Simulation summary

Compound & Space group & Method & Result \\
\hline
hexagonal C & P6/mmm, #191 & r2SCAN+rVV10 & volume of the conventional unit cell 18.53 Å³; number of atoms in the cell 2; volume per atom 9.265 Å³ \\
monoclinic Y₂Cr₄Ga₃N₃ & C2/c, #15 & DFT-r2SCAN & unit cell volume 656.2 Å³; number of formula units Z 4 \\
Ni2AgZn & P4/mmm & DFT (LDA) & conventional cell volume (4 atoms) 48.21 Å³ \\
tetragonal HfZr₂NbN₄ & I4/mmm, #139 & PET-OMat-S (machine-learned potential) & conventional cell volume 187.6 Å³; number of atoms in the cell 16 \\
Cu3Au-type VIr₃ & - & MS-B86bl & unit cell volume (4 atoms) 54.57 Å³ \\
orthorhombic Fe₂Pd₃ & Cmcm, #63 & DFT-r2SCAN & cell volume V (20 atoms) 283.4 Å³ \\
B1 NbC & - & OFR2 & unit cell volume (8 atoms) 89.30 Å³; volume per atom 11.16 Å³ \\
orthorhombic TiCoGe & Pnma, #62 & PET-OMat-S (machine-learned potential) & unit-cell volume 166.6 Å³; number of formula units Z 4 \\
Sr3Ca2ZnN3Cl3 & Cm & PET-MAD-S 1.6+D3(BJ) (machine-learned potential) & conventional cell volume (Z = 2) 478.8 Å³; volume per atom 19.95 Å³ \\
orthorhombic Ca₃SiO & Imma, #74 & DFT-PBEsol & volume of the unit cell 404.5 Å³; number of atoms in the cell 20 \\
monoclinic In₂C₃ & C2/m, #12 & DFT-PBEsol & cell volume 155.1 Å³; number of formula units Z 2 \\
hexagonal TiIrGe & P6̄2m, #189 & TM & cell volume 135.9 Å³; number of atoms in the cell 9 \\